compound	space group	functional	result
Ba3MoOSe4	Pnma	r2SCAN	calculated smallest direct band-gap energy E_g,dir 0.97 eV
tetragonal Co1 In2 Se4	No. 82	HSE06	calculated smallest direct band-gap energy E_g,dir 2.18 eV
trigonal Ga1 H2 N1	No. 156	HSE06	calculated smallest direct band-gap energy E_g,dir 4.90 eV; calculated SOC-corrected band gap 4.89 eV
Na3IBr2	Immm	HSE06	calculated smallest direct band-gap energy E_g,dir 4.77 eV; calculated SOC-corrected band gap 4.58 eV; calculated min. direct gap (incl. SOC) 4.58 eV